Within r²SCAN, Mg₅Cu₃ (P4/mmm, No. 123) is found to have a real part of the dielectric constant at a wavelength of 633 nm of -26 and an absorptive part ε2 of the complex permittivity for 633 nm light of 19.
La₂Fe₂I (P6₃/mmc, No. 194) was studied in r2SCAN+rVV10, where its real part of the dielectric constant at a wavelength of 633 nm equals 5.1 and its absorptive part ε2 of the complex permittivity for 633 nm light equals 19.
Within r²SCAN, Sc₂RuPtGa₄ (Amm2, No. 38) is found to have a real part of the dielectric constant at a wavelength of 633 nm of -1.5 and an absorptive part ε2 of the complex permittivity for 633 nm light of 17.
Within r²SCAN, Sc3Rh2Ga3Ge (P-62m) is found to have a real part of the dielectric constant at a wavelength of 633 nm of 2.5 and an absorptive part ε2 of the complex permittivity for 633 nm light of 23.
Within r²SCAN, YPdGe₃ (P2/m, No. 10) is found to have a real part of the dielectric constant at a wavelength of 633 nm of 2.7 and an absorptive part ε2 of the complex permittivity for 633 nm light of 20.
Within r²SCAN, Mg₄RhAg₃ (P4/mmm, No. 123) is found to have a real part of the dielectric constant at a wavelength of 633 nm of -14 and an absorptive part ε2 of the complex permittivity for 633 nm light of 12.
Within r²SCAN, Hf₂Pt₉Ga (P4/mmm, No. 123) is found to have a real part of the dielectric constant at a wavelength of 633 nm of 15 and an absorptive part ε2 of the complex permittivity for 633 nm light of 34.
Within r²SCAN, Sr₂MgAu₂ (P4/mbm, No. 127) is found to have a real part of the dielectric constant at a wavelength of 633 nm of -11 and an absorptive part ε2 of the complex permittivity for 633 nm light of 13.
Within r²SCAN, DyNi₃Al₉ (R32, No. 155) is found to have a real part of the dielectric constant at a wavelength of 633 nm of 12 and an absorptive part ε2 of the complex permittivity for 633 nm light of 21.
CuNi₃Se₆ (R3, No. 146) was studied in r²SCAN, where its real part of the dielectric constant at a wavelength of 633 nm equals -9.2 and its absorptive part ε2 of the complex permittivity for 633 nm light equals 23.
Rh₄PtB₂ (Ima2, No. 46) was studied in r²SCAN, where its real part of the dielectric constant at a wavelength of 633 nm equals -12 and its absorptive part ε2 of the complex permittivity for 633 nm light equals 22.
Sc₆SiS₄ (Cmcm, No. 63) was studied in r²SCAN, where its real part of the dielectric constant at a wavelength of 633 nm equals -4.2 and its absorptive part ε2 of the complex permittivity for 633 nm light equals 8.1.
Within r²SCAN, TiFe₂Rh (F4̄3m, No. 216) is found to have a real part of the dielectric constant at a wavelength of 633 nm of 1.6 and an absorptive part ε2 of the complex permittivity for 633 nm light of 29.
ScCo₂As₂ (P4/nmm, No. 129) was studied in r²SCAN, where its real part of the dielectric constant at a wavelength of 633 nm equals 6.7 and its absorptive part ε2 of the complex permittivity for 633 nm light equals 19.
Ti₄Mn (I4/m, No. 87) was studied in r²SCAN, where its real part of the dielectric constant at a wavelength of 633 nm equals 8.8 and its absorptive part ε2 of the complex permittivity for 633 nm light equals 26.
TiCuAuGa (F4̄3m, No. 216) was studied in r²SCAN, where its real part of the dielectric constant at a wavelength of 633 nm equals 0.85 and its absorptive part ε2 of the complex permittivity for 633 nm light equals 16.
TaSe (R-3m) was studied in r2SCAN+rVV10, where its real part of the dielectric constant at a wavelength of 633 nm equals 16 and its absorptive part ε2 of the complex permittivity for 633 nm light equals 13.
Ir₂Ga (P2/m, No. 10) was studied in r²SCAN, where its real part of the dielectric constant at a wavelength of 633 nm equals -3.3 and its absorptive part ε2 of the complex permittivity for 633 nm light equals 27.
TaFeIrPt (Pmmm, No. 47) was studied in r²SCAN, where its real part of the dielectric constant at a wavelength of 633 nm equals 21 and its absorptive part ε2 of the complex permittivity for 633 nm light equals 34.
La₃Pd₂Zn₂Si₄ (Immm, No. 71) was studied in r²SCAN, where its real part of the dielectric constant at a wavelength of 633 nm equals 8.1 and its absorptive part ε2 of the complex permittivity for 633 nm light equals 16.
HfZrBiSb (P-6m2) was studied in r2SCAN+rVV10, where its real part of the dielectric constant at a wavelength of 633 nm equals 2.3 and its absorptive part ε2 of the complex permittivity for 633 nm light equals 16.
Within r²SCAN, Ca₂Pt₄ZnAl₃ (P4̄m2, No. 115) is found to have a real part of the dielectric constant at a wavelength of 633 nm of -11 and an absorptive part ε2 of the complex permittivity for 633 nm light of 16.
TaV₂Rh (Ama2, No. 40) was studied in r²SCAN, where its real part of the dielectric constant at a wavelength of 633 nm equals -10 and its absorptive part ε2 of the complex permittivity for 633 nm light equals 44.
Ca₃Cu₂Ga₃ (Cmcm, No. 63) was studied in r²SCAN, where its real part of the dielectric constant at a wavelength of 633 nm equals -6.8 and its absorptive part ε2 of the complex permittivity for 633 nm light equals 17.